When Y2Co5B2 (#63) is calculated with r2SCAN meta-GGA, the D(E_F) is 0.57 per eV per atom.
When Pd2Au5Al (#55) is calculated with r2SCAN meta-GGA, the D(E_F) is 0.26 per eV per atom.
When K2TlNi3F12 (#166) is calculated with r2SCAN+U, the D(E_F) is 0.027 per eV per atom.
We ran r2SCAN meta-GGA on Au12Zn6In (R-3) and found that its D(E_F) is 0.25 per eV per atom.